{"compound": "AgIn2SbTe2", "space_group": "Cmc21", "system": "self-trapped electron polaron", "method": "r2SCAN+rVV10", "remark": "no self-trapped carrier was found", "self-trapping energy [eV]": 0.00}
{"compound": "ordered Mg0.5Cd0.5Te", "space_group": "Cm", "system": "self-trapped electron polaron", "method": "r2SCAN+rVV10", "remark": "no self-trapped carrier was found", "self-trapping energy [eV]": 0.00}
{"compound": "Na2Ba2UO2S4", "space_group": "P-1", "system": "self-trapped hole (STH)", "method": "r2SCAN meta-GGA", "self-trapping energy [eV]": 0.33, "level position above the VBM [eV]": 0.96, "lattice deformation energy [eV]": 0.63}
{"compound": "AgAlSiSe4", "space_group": "I-4", "system": "self-trapped hole", "method": "r2SCAN+rVV10", "remark": "no self-trapped carrier was found", "self-trapping energy [eV]": 0.00}